DFT results

Calculations on intermetallic ZrRuFePb [F4̄3m, no. 216] with SevenNet-0 (machine-learned potential) yield a lowest optical phonon at the zone centre (negative if imaginary) of 72.73 cm⁻¹.
With SevenNet-0 (machine-learned potential), we obtain for intermetallic SrAu₃Pb [P4/nmm, no. 129] a lowest optical phonon at the zone centre (negative if imaginary) of -40.47 cm⁻¹.
With PBEsol, we obtain for NaCaAt₃ [P6₃/mmc, no. 194] a lowest optical phonon at the zone centre (negative if imaginary) of -78.56 cm⁻¹, a mean electronic relative permittivity of 4.206, a long-wavelength refractive index (mean over directions) of 2.051 and a birefringence (extraordinary less ordinary index) of -0.041.
Calculations on barium calcium tin antimonide (BaCaSnSb₂) [Cmc2₁, no. 36] (in the BaCaZnSb₂ lattice) with PBEsol yield a lowest optical phonon at the zone centre (negative if imaginary) of 36.34 cm⁻¹.